Computed values

trigonal SrBa3Si2O8 (P-3m1, trigonal) was studied in DFT (r2SCAN), where its E_above_hull equals 43 meV/atom, its cohesive energy per atom equals 6.09 eV/atom and its ρ_calc equals 5.06 g/cm³. Within OFR2, rhombohedral Fe3Si2 (R-3m, rhombohedral) is found to have a V/N of 12.2 A^3/atom. a BaPd (010) (Cmcm) contact on LaYO3 (100) (Pnma) was studied in r²SCAN+rVV10 with HSE06 band edges (remark: this method failed a lab check: a barrier's change between two metals on one substrate), where its n-type Schottky barrier height equals 2.17 eV and its p-type Schottky barrier height equals 4.18 eV. Within r²SCAN+rVV10, Zr (10-11) (P6_3/mmc) on top of CaZrO3 (001) (Pnma) (remark: this method failed a lab check: work of separation) is found to have a W_sep of 2.10 J m-2.